Simulation summary

Formula	Symmetry	Functional	Result
CaPSe3	P21/c	DFT (PBE)	unit cell volume 513.4 Å³; number of formula units Z 4; volume per atom 25.67 Å³
Li2CuTaO4	P2/c	DFT (r2SCAN)	unit cell volume 158.7 Å³; number of atoms in the cell 16
Co2NbSi2	Fmmm	r²SCAN-L	unit cell volume 253.3 Å³; number of atoms in the cell 20
WMnPt6	P4/mmm	DFT (r2SCAN)	unit cell volume (8 atoms) 121.5 Å³; volume per atom 15.19 Å³
Sr2ScAuS6	Fm-3m	PET-OMat-S (machine-learned potential)	unit cell volume 941.5 Å³; number of formula units Z 4
ZrNi4Ag	F-43m	SevenNet-l3i5 (machine-learned potential)	unit cell volume 319.9 Å³; number of atoms in the cell 24
Li5PtO6	C2/m	DFT (r2SCAN)	unit cell volume 206.2 Å³; number of formula units Z 2
europium(II) iodide	Pnma	PET-OMat-S+D3(BJ) (machine-learned potential)	unit cell volume (12 atoms) 477.7 Å³
CaTiN2O8	P-3	DFT (r2SCAN)	unit cell volume 122.3 Å³; number of atoms in the cell 12
Au2CdI4	P-42m	DFT (r2SCAN)	unit cell volume 259.6 Å³; number of atoms in the cell 7; volume per atom 37.09 Å³
MoSi2-type Ti2Zn	I4/mmm	DFT (PBEsol)	unit cell volume 94.11 Å³; number of atoms in the cell 6
Th3P2N2	R-3m	rev-vdW-DF2	unit cell volume (hexagonal axes, 21 atoms) 448.1 Å³